The 119Sn Mössbauer spectrum of SnV4Se8 in C2/m was studied in r2SCAN, where its isomer shift against CaSnO3 or SnO2 (Sn) equals 2.89 mm/s, its quadrupole splitting (Sn) equals 0.27 mm/s, its field gradient Vzz (Sn) equals -3.11 ×10²¹ V/m² and its field gradient's asymmetry (Sn) equals 0.58. The Mössbauer hyperfine parameters of 119Sn in SnIr₄La₂Si₃ in P4̄m2 was studied in r2SCAN, where its isomer shift against CaSnO3 or SnO2 (Sn) equals 1.52 mm/s, its quadrupole splitting (Sn) equals 0.97 mm/s, its field gradient Vzz (Sn) equals -11.7 ×10²¹ V/m² and its field gradient's asymmetry (Sn) equals 0.00. Within r2SCAN, the Mössbauer hyperfine parameters of 119Sn in SnCuPtPd in F4̄3m is found to have an isomer shift against CaSnO3 or SnO2 (Sn) of 1.25 mm/s and a quadrupole splitting (Sn) of 0.00 mm/s. Within r2SCAN, the Mössbauer hyperfine parameters of 119Sn in SnZrMg in Pnma is found to have an isomer shift against CaSnO3 or SnO2 (Sn) of 1.70 mm/s, a quadrupole splitting (Sn) of -0.79 mm/s, a field gradient Vzz (Sn) of 9.37 ×10²¹ V/m² and a field gradient's asymmetry (Sn) of 0.27.